First-principles data

La4Bi2Sb [I-42d] was studied in r2SCAN+rVV10, where its Vzz(La) equals -3.64 ×10²¹ V/m², its asymmetry parameter η of the La EFG tensor equals 0.40, its La quadrupolar coupling magnitude equals 18.1 MHz, its frequency of the uppermost La NQR line equals 3.82 MHz, its Vzz(Bi) equals 15.0 ×10²¹ V/m² and its asymmetry parameter η of the Bi EFG tensor equals 0.27.
Within HSE06, La2GeI2 [P-3m1] is found to have a calculated band gap of 0.7 eV.
Ba5Sb3F [I4/mcm] was studied in r2SCAN+rVV10, where its Vzz(F) equals 0.049 ×10²¹ V/m² and its asymmetry parameter η of the F EFG tensor equals 0.00.
potassium calcium fluorocarbonate [P-6m2, #187] was studied in r²SCAN, where its r.m.s. amplitude of thermal vibration of O along the c-axis at T = 298 K equals 0.157 Å, its rms displacement of O perpendicular to c at 298 K equals 0.098 Å, its r.m.s. amplitude of thermal vibration of F along the c-axis at T = 298 K equals 0.085 Å and its rms displacement of F perpendicular to c at 298 K equals 0.173 Å.
Within r2SCAN+U, 9R-barium manganese trioxide [R-3m, #166] is found to have a Ba phonon band center of 105 cm-1, a Mn phonon band center of 332 cm-1 and an O phonon band center of 417 cm-1.
Within r²SCAN, lanthanum palladium germanide (La2PdGe2) [C2/m, #12] is found to have an optical reflectivity R at 450 nm of 43 %, an optical reflectivity R at 550 nm of 45 %, an optical reflectivity R at 633 nm of 47 % and an optical reflectivity R at 650 nm of 47 %.
Within r²SCAN, cerium americium oxide (Ce2AmO6) [P-3m1, #164] is found to have a L* of 52, an a* (CIELAB colour) of 2, a yellowness (b*) of -15 and a chroma in the CIE L*a*b* colour space of 15.
Ge2O3F2 [P-1, #2] (calculated at 300 K) was studied in r²SCAN, where its lattice thermal conductivity along the a axis within a single 100 nm grain equals 6.0 W/m-K, its lattice thermal conductivity along the b axis within a single 100 nm grain equals 6.6 W/m-K and its intragrain lattice thermal conductivity along c for a grain size of 100 nm equals 5.7 W/m-K.
calcium copper nickel nitride (Ca3CuNi2N3) [Cccm, #66] (double counting: fixed, bands: r2scan, kelvin: 600) was studied in r2SCAN+DMFT at 600 K with a fixed double counting, where its proportion of states on the magnetic ions at the poorer edge of the DMFT band gap, defined as 0 if the gap is absent or set by a broad band equals 0.00 %.
copper titanium vanadium oxide (CuTiVO6) [P21, #4] was studied in r²SCAN, where its cell volume per atom equals 10 Å³/atom.
indium gallium sulfide (InGaS3) [Cmc21, #36] (-0.75% (010) biaxial strain) was studied in HSE06+D3, where its lowest zone-center optical phonon frequency (negative if imaginary) equals 39.06 cm-1.
intermetallic Ta6CrRu5 [Cmmm, #65] was studied in r²SCAN, where its average Ta Bader charge equals 1.06 e, its average Cr Bader charge equals -0.15 e and its average Ru Bader charge equals -1.25 e.
YRh3 [P63/mmc] was studied in r²SCAN, where its shear modulus equals 69.4 GPa, its elastic modulus equals 185 GPa, its transverse contraction ratio equals 0.33, its ρ equals 9.65 g/cm3, its B equals 181 GPa and its AU equals 0.22.
Within GGA-PBEsol, ScMoFeRu3Ga2 [Cmme, #67] (remark: the magnetic order is undecided) is found to have a maximum atomic magnetic moment μ_max of 0.34 Bohr magnetons, a saturation magnetisation μ_0M_s of 0.04 T, a magnitude of the spin polarization at the Fermi level of 36 % and an energy change from FM to the most stable non-FM ordering of 1 meV per magnetic atom.
intermetallic Ti2NiZn3 [P6/mmm, #191] was studied in r²SCAN, where its bare intraband plasma frequency ħω_p equals 3.18 eV, its smallest principal Drude plasma energy ħω_p equals 2.49 eV, its ħω of the lowest plasmon equals 14.96 eV, its quasi-static Q_LSPR (−ε1/ε2) at 633 nm equals 0.18, its αs (opaque sample) equals 41 % and its visible light transmission (VLT) through a 10 nm film equals 22 %.
Within r2SCAN shifted to the HSE06 gap, bismuth zinc oxide (Bi4ZnO9) [P2/c, #13] is found to have a calculated E_onset − Eg of 0.01 eV, a direct-transition absorption onset at α = 10 × 10⁴ cm⁻¹ of 2.64 eV, a direct absorption coefficient at 589 nm of 0.00 per μm and a limiting efficiency of a 0.5-micrometre-thick solar cell based on the direct absorption spectrum of 14.2 %.
calcium gallium nitride (Ca3GaN3) [P63/m, #176] was studied in r²SCAN, where its effective mass of electrons in the (001) plane equals 0.24 mₑ and its electron effective mass along c equals 0.40 mₑ.
intermetallic FeRh2Ir [I4/mmm, #139] was studied in r²SCAN, where its asymmetry parameter η of the Fe EFG tensor equals 0.25, its Vzz(Rh) equals 1.23 ×10²¹ V/m² and its asymmetry parameter η of the Rh EFG tensor equals 0.41.
C5H5AgClN3O3 [P21212] was studied in r2SCAN+rVV10 shifted to the HSE06 gap, where its n∞ equals 1.79, its optical permittivity ε_opt equals 3.20, its index of refraction at 589 nm equals 1.84, its optical birefringence (λ → ∞) equals 0.136, its Δn(589 nm) equals 0.159 and its constringence equals 21.
intermetallic Hf3Au2In3 [P-62m, #189] was studied in r²SCAN, where its C11 equals 174 GPa, its C12 equals 88.9 GPa, its C13 equals 99.8 GPa, its C33 equals 165 GPa and its C44 equals 72.7 GPa.
Within r2SCAN shifted to the HSE06 gap+SOC, Pb5(PO4)3Br [P63/m] is found to have an ordinary refractive index at 589 nm of 2.13 and a refractive index at 589 nm for light polarized along c of 2.14.
Within MACE-MPA-0 (machine-learned potential), Ba3Sn8Bi [P3m1] is found to have a bulk elastic modulus of 35 GPa.
Within r2SCAN+rVV10, PaBr3Cl [Cmcm, #63] is found to have a ΔE_hull of 73 meV atom⁻¹, a cohesion energy of 4.29 eV/atom and a ρ of 4.93 g/cm3.
Within r²SCAN, intermetallic Fe5Rh3 [Cmmm, #65] is found to have a saturation magnetisation μ_0M_s of 2.07 T and a spin polarization at EF of -40 %.
intermetallic Ca2Ag2Al [C2/m, #12] was studied in r²SCAN, where its number of electrons in occupied 4d states per Ag atom equals 9.8, its occupied Ag 4d band centre relative to EF equals -5.24 eV, its number of electrons in occupied 3p states per Al atom equals 2.9 and its occupied Al 3p band centre relative to EF equals -2.19 eV.
Within PET-OMat-S (machine-learned potential), CuAgCdSnSTe3 [P1, #1] is found to have a bulk elastic modulus of 43 GPa.
Within r2SCAN+rVV10 with HSE06 band edges, the orthorhombic K2PtS2(011)/cubic ZnS(110) heterojunction is found to have a ΔEv (K2PtS2 relative to ZnS) of 1.36 eV and a ΔEc (K2PtS2 relative to ZnS) of 0.362 eV.
Within r2SCAN+rVV10, KThPt2Sb2 [P-3m1] is found to have an optical reflectivity R at 450 nm of 26 %, an optical reflectivity R at 550 nm of 42 %, an optical reflectivity R at 633 nm of 52 % and an optical reflectivity R at 650 nm of 51 %.
Within r2SCAN shifted to the HSE06 gap, calcium zinc technetium nitride (CaZn2TcN4) [Pmn21, #31] is found to have a calculated E_onset − Eg of 0.07 eV, a direct-transition absorption onset at α = 10 × 10⁴ cm⁻¹ of 1.56 eV, a direct absorption coefficient at 589 nm of 19 per μm and a limiting efficiency of a 0.5-micrometre-thick solar cell based on the direct absorption spectrum of 28.5 %.
Within r2SCAN, with independent particles, sodium lanthanum telluride (NaLa3Te4) [I4/mmm, #139] is found to have a film extinction coefficient at 193 nm of 2.09, a film refractive index at 193 nm of 1.72 and an absorber thickness for OD = 3 at λ = 193 nm of 51 nm.
Within GGA-PBEsol, GaB2P3 [Imm2, #44] (remark: doubtful) is found to have an ε∞ (isotropic average) of 10.66 and a long-wavelength index of refraction (isotropic average) of 3.265.
silver manganese tin sulfide (AgMnSnS4) [Imma, #74] was studied in r²SCAN, where its ratio of bulk to shear moduli (K/G) equals 2.86, its longitudinal sound velocity equals 4.69 km/s, its transverse sound velocity equals 2.29 km/s, its vm equals 2.57 km/s, its Debye temperature θD equals 278 K and its minimum lattice contribution to the thermal conductivity equals 0.68 W/m-K.